DFT results

Calculations on Pb2SnS2Te (#164) (-1.2% [0001] uniaxial strain) with GGA-PBEsol yield an average volume per atom of 27 Å3/atom.
With HSE06 + SOC, we obtain for HgZnSeS (#160) an intrinsic charge-carrier density (ni, 900 K) of 1.5e+16 cm⁻³.
With GGA-PBEsol, we obtain for ScAlN2 (#123) ((001) in-plane biaxial strain of -0.8%) an average volume per atom of 10 Å3/atom.
With LDA, we obtain for TiTaSb (#139) an average volume per atom of 19 Å3/atom.
With r²SCAN, we obtain for BaNi2Ga (#166) an imaginary dielectric function ε2 (interband only) at 0.5 eV of 74, an imaginary dielectric function ε2 (interband only) at 0.75 eV of 20, an imaginary dielectric function ε2 (interband only) at 1 eV of 13, an imaginary dielectric function ε2 (interband only) at 1.25 eV of 12, an imaginary dielectric function ε2 (interband only) at 1.5 eV of 15 and an imaginary dielectric function ε2 (interband only) at 2 eV of 12.
With r²SCAN, we obtain for CuCrTiS4 (#8) an E_hull of 80 meV per atom, an E_coh of 4.48 eV/atom and a D_calc of 4.11 g/cm3. Experiment gives CuCrTiS4 (spinel, Fd-3m) a density of 3.93 g/cm³ (X-ray density).
Calculations on Au3In2Bi (#63) with r²SCAN yield an E_f of -0.2 eV/atom.
Calculations on Sc4SeS3 (Pm-3m) with r²SCAN yield a dNN(Sc–S) of 2.64 Å and a dNN(Sc–Se) of 2.64 Å.